First-principles data

Calculations on caesium ruthenate (space group Pnma) (transition: Néel) with HSE06 fit to orders yield a Curie-Weiss temperature by the fit to orders in HSE06 of -6 K.